r²SCAN+rVV10 run on amorphous Al70Hf13Si9La8 oxynitride with 7% N (remark: a learned potential made the glass) finished: phonon entropy at room temperature = 1.82 k_B per atom, zero-point energy = 86.4 meV atom⁻¹
r²SCAN run on GdBiO3 (space group R-3, rhombohedral) finished: entropy of lattice vibrations at 50 K = 16.0 J/(mol K), entropy of lattice vibrations at 100 K = 45.0 J/(mol K), entropy of lattice vibrations at 200 K = 97.0 J/(mol K), entropy of lattice vibrations at 298 K = 137.0 J/(mol K), entropy of lattice vibrations at 600 K = 217.0 J/(mol K), entropy of lattice vibrations at 1000 K = 279.0 J/(mol K)
r²SCAN, harmonic run on TiNb4C4 (space group C2/m, monoclinic) finished: first phonon band gap edge ratio from r2SCAN (upper/lower, 1 when there is no gap) = 1.52, ZPVE (r²SCAN) = 73.8 meV atom⁻¹, S_vib(298 K, r2SCAN) = 147.6 J/(mol K)
PBEsol run on VP (space group P-6m2) finished: average linear CTE at room temperature = 6.753 ×10⁻⁶ K⁻¹, heat-capacity-weighted average of the mode Grüneisen parameters at room temperature = 1.349, Cp at room temperature = 42.10 J/(mol K), S(298.15 K) = 37.04 J/(mol K)
PBEsol, harmonic, at constant volume run on orthorhombic perovskite CaTiO3 finished: isochoric heat capacity at T = 298 K from harmonic lattice dynamics (DFT-PBEsol) = 98.5 J/(mol K); vs measured: heat capacity = 97.69 J/(mol K) (298 K)
r²SCAN run on MgZrAu4 (space group Cmmm, orthorhombic) finished: energy above the convex hull = 0.0 meV atom⁻¹, cohesive energy = 4.13 eV per atom, DOS(EF) = 0.33 per eV per atom, bare electronic specific heat coefficient γ = 4.68 mJ/(mol K²), D_calc = 13.79 g cm⁻³, formation energy per atom including spin-orbit coupling = -0.638 eV per atom
r²SCAN+U, harmonic, at constant volume run on Y3Cu8MgO16 (space group P1, triclinic), element: Mg finished: CV at 298 K (harmonic, r²SCAN+U) = 535 J/(mol K)
PBEsol+DMFT at 600 K with a fixed double counting run on TiTa2B2 (space group P4/mbm, tetragonal) finished: relative DMFT spectral weight of the magnetic ions at the poorer gap edge (taken as 0 for no gap or a gap set by a wide band) = 0.00 %, electronic heat capacity coefficient by DMFT = 8.015 mJ/(mol K²)
r²SCAN run on ScCoAl (space group Amm2, orthorhombic) finished: energy above the convex hull = 37 meV atom⁻¹, cohesive energy = 4.56 eV per atom, DOS(EF) = 0.58 per eV per atom, bare electronic specific heat coefficient γ = 4.11 mJ/(mol K²), D_calc = 4.66 g cm⁻³
r²SCAN+U run on NaNiF3 (space group Pnma, orthorhombic) finished: entropy of lattice vibrations at 50 K = 6.5 J/(mol K), entropy of lattice vibrations at 100 K = 29.5 J/(mol K), entropy of lattice vibrations at 200 K = 80.0 J/(mol K), entropy of lattice vibrations at 298 K = 120.5 J/(mol K), entropy of lattice vibrations at 600 K = 201.0 J/(mol K), entropy of lattice vibrations at 1000 K = 263.0 J/(mol K)
r²SCAN run on Ce2CmO6 (space group P-3m1, trigonal) finished: energy above the convex hull = 6 meV atom⁻¹, cohesive energy = 6.68 eV per atom, DOS(EF) = 0.19 per eV per atom, bare electronic specific heat coefficient γ = 0.53 ×10⁻⁴ k_B/K per atom, D_calc = 8.63 g cm⁻³, total magnetization = 6 μB per formula unit
PBEsol+DMFT run on Ta2Nb2Mn3Fe (space group Pmm2, orthorhombic), superlattice with 2/2 periodicity finished: linear specific heat coefficient γ = 20.808 mJ/(mol K²)